- Ag2InGaO4 (space group P-3m1), electrons: HSE06+SOC maximum power factor divided by relaxation time at 300 K 2.5 ×10¹⁰ W/(m K² s), maximum power factor divided by relaxation time at 600 K 6.9 ×10¹⁰ W/(m K² s), maximum power factor divided by relaxation time at 900 K 13 ×10¹⁰ W/(m K² s)